Ba$_2$MnF$_6$ [I4/mmm] by r2SCAN+U -> electric field gradient V$_{zz}$ at Ba 3.06 ×10²¹ V/m², asymmetry parameter of the electric field gradient at Ba 0.00, magnitude of the Ba quadrupole coupling constant 17.5 MHz, highest Ba NQR frequency 8.73 MHz, electric field gradient V$_{zz}$ at Mn -3.07 ×10²¹ V/m², asymmetry parameter of the electric field gradient at Mn 0.00
FeTi$_2$O$_2$(PO$_4$)$_2$ [P2$_1$/c], at a temperature of 300 K by r2SCAN+U -> 3rd-order/2nd-order force ratio in percent for thermal displacements with classical statistics 13, four-phonon scattering as a percentage of all scattering of heat-carrying phonons 9, off-diagonal contribution to lattice thermal conductivity in percent 18
Rh$_2$SbAs [P2$_1$/m] by r²SCAN -> magnitude of the As quadrupole coupling constant 62.3 MHz, highest As NQR frequency 35.1 MHz
Sr4AsSe2I [P2/m] by r2SCAN+rVV10 -> formation energy relative to the convex hull 59 meV atom⁻¹, crystal binding energy relative to isolated atoms 4.20 eV atom⁻¹, density 4.54 g/cm3, energy of formation including the spin-orbit interaction -1.984 eV atom⁻¹
VBrCl [P3m1] by LDA (remark: not the ground state; doubtful) -> m$_h$* (harmonic average over directions) 2.773 mₑ
R3m RbIO3(11-20) on P4mm BaTiO3(110) by r2SCAN+rVV10 with HSE06 band edges -> valence band offset ΔE$_v$ (positive if lower in BaTiO$_3$) 0.10 eV, conduction band offset ΔE$_c$ (positive if lower in BaTiO$_3$) 0.40 eV
Ti$_2$Ta$_2$N$_3$ [I4/mmm] by PET-OMat-S (machine-learned potential) -> minimum optical phonon frequency ω$_{min}$ at the Γ point (imaginary modes negative) 125.1 cm-1
1T-SnS$_2$, [1-100]–[11-20] shear strain: +1.2% by r2SCAN+D3(BJ) (remark: doubtful) -> m$_e$* 0.43 mₑ
Sr3RuO6 [R-3] by r²SCAN -> DOS(E$_F$) 0.57 per eV per atom
KLiPa$_2$S$_6$ [R3] by HSE -> calculated smallest direct band-gap energy E$_g$,dir 2.53 eV, calculated fundamental gap including spin–orbit effects 2.29 eV, calculated direct band gap with SOC 2.29 eV
amorphous Al2SiO5, C on O's site, mean over sites by HSE (remark: this method failed its lab check; a learned potential made the glass; HSE06 spreads holes too much in silica) -> U_eff (q = +1) 0.08 eV, U_eff (q = 0) 0.39 eV, U_eff (q = -1) 0.86 eV
C$_{18}$H$_{38}$N$_4$O$_7$ [C2] by r2SCAN+rVV10 -> effective electron mass at 6° to the c direction 4.2 mₑ, electron m* (∥ b) 14 mₑ, effective electron mass at 6° to the a* axis 24 mₑ
Cu2TiAs2 [P-3m1] by HSE -> calculated E$_g$ 0.0 eV
PbMnInCl$_5$ [C2/c] by r2SCAN+U+rVV10 -> conduction-band density-of-states effective mass 1.8 mₑ, conduction band effective density of states N$_c$ at 300 K 6.2e+19 cm⁻³, separation between the lowest conduction band and the next one of the same spin 0.14 eV, m$_h$* 9.7 mₑ, valence band DOS mass 8.6 mₑ, VB effective density of states at 300 K 6.3e+20 cm⁻³
Zr$_5$CSb$_3$ [P6$_3$/mcm], (11-20) face by r²SCAN -> γ$_{surf}$ 1.2 J m⁻²
YSn$_2$TaN$_4$ [P1] by r2SCAN+rVV10 -> heat of formation -0.9 eV atom⁻¹
LaAg$_2$Al [P6$_3$/mmc] by r²SCAN -> intensity reflection coefficient at 450 nm 52 %, intensity reflection coefficient at 550 nm 56 %, intensity reflection coefficient at 633 nm 54 %, intensity reflection coefficient at 650 nm 54 %
Rb4UBr7 [C2/m] by r2SCAN+U -> formation energy relative to the convex hull 99 meV atom⁻¹, density 3.58 g/cm3
MnAlB [C2/m], (010) face, 5.8 Å thin film by r2SCAN+rVV10 -> total magnetic moment per atom 0.7 μB/atom
hexagonal CdSe (10-10) deposited on m-LaVO$_4$ (001), fit 2 by r2SCAN+rVV10 with HSE06 band edges -> valence band offset ΔE$_v$ (positive if lower in LaVO$_4$) 2.89 eV, conduction band offset ΔE$_c$ (positive if lower in LaVO$_4$) -0.771 eV
HfCoRuIn [F-43m] by r²SCAN -> Hf 5d orbital occupancy per atom 3.0, occupied Hf 5d band center relative to the Fermi level -2.90 eV, Co 3d orbital occupancy per atom 7.9, occupied Co 3d band center relative to the Fermi level -2.17 eV, Ru 4d orbital occupancy per atom 7.5, occupied Ru 4d band center relative to the Fermi level -2.50 eV
Ti6AlGa2N3 [C2/m], C2/m order with 33% unlike pairs by HSE12s -> density of electronic states g(E) within roughly 0.4 eV on either side of the Fermi level 0.341 states/eV per atom
Ti5MnIr4 [P4/mmm] by r²SCAN -> partial DOS of Ti 3d states at E$_F$ per eV and Ti atom 0.68, partial DOS of Mn 3d states at E$_F$ per eV and Mn atom 0.14, partial DOS of Ir 5d states at E$_F$ per eV and Ir atom 0.20
cubic CdSe (110) deposited on cubic ZnTe (110) by r2SCAN+rVV10 with HSE06 band edges -> conduction band offset ΔE$_c$ (positive if lower in ZnTe) -1.46 eV; vs experimental value: the interface of ZnTe with CdSe: conduction band offset = 1.35 eV (ZnTe's edge is the higher, film)